AgBSiO4 (I-4) by GW (G₀W₀@PBEsol) -> calculated energy gap 4.9 eV
monoclinic C2HO2Cl3 (P21/c) by r2SCAN+rVV10 -> ⟨q_Bader⟩(C) 1.10 e, ⟨q_Bader⟩(H) 0.67 e, ⟨q_Bader⟩(O) -1.22 e, ⟨q_Bader⟩(Cl) -0.14 e
orthorhombic SnCdZn2Co2 (Amm2), on the lattice of Co2Zn2SnGe by r2SCAN -> ⟨dNN⟩ 2.438 Å, mean Cd-site bond distance (CN = 6) 2.517 Å
monoclinic GeCl2Br2 (C2/c), at 1.5 GPa by PBEsol+D3 -> volume per atom 26 Å3/atom
CuInTeS (I212121), (101) surface, ending in S over In, from the bulk band edges by HSE06 -> surface ionization potential 5.7 eV
rhombohedral CaCdC2N4 (R-3m) by QSGW -> minimum direct band gap (QSGW) 6.11 eV
tetragonal Pt8B3C (P4/mmm) by OFR2 -> heat of formation 0.2 eV per atom
trigonal Mo2TeS3 (P3m1) by HSE06 -> calculated direct gap Eg^dir 1.14 eV, calculated SOC-corrected band gap 0.56 eV, calculated direct gap Eg,dir with spin-orbit coupling included 1.00 eV
tetragonal ThGeS4 (I41/amd) by r2SCAN+rVV10 shifted to the HSE06 gap -> refractive index in the long-wavelength limit 2.52, electronic dielectric constant 6.36, n at 589 nm 2.75, optical birefringence (λ → ∞) 0.276, optical birefringence at 589 nm 0.455, energy at which direct absorption first reaches 1 per micrometre 2.21 eV
cubic CuPt4Y (F-43m) by r2SCAN -> ε2 at 3 eV excluding the intraband (Drude) term 12, ε2 at 5 eV excluding the intraband (Drude) term 9.4
monoclinic SnGaS3 (P21) by r2SCAN+rVV10 -> volume-normalized absorption cross section of a small nanosphere in water (400–700 nm) 5.3 μm²/μm³, volume-normalized absorption cross section of a small nanosphere in water (700–1350 nm) 4.2 μm²/μm³
In0.125Al0.8125Ga0.0625N/InAlN (31.25% In) (substrate: GaN(0001)) by HSE06 + SOC -> conduction band offset of In0.3125Al0.6875N with respect to In0.125Al0.8125Ga0.0625N -0.795 eV, calculated bandgap of In0.125Al0.8125Ga0.0625N 4.217 eV, calculated bandgap of In0.3125Al0.6875N 2.908 eV